Simulation summary

Cs$_{2}$Se$_{2}$Zn in Ibam; r²SCAN+rVV10; total magnetic moment 0.00 μB/formula unit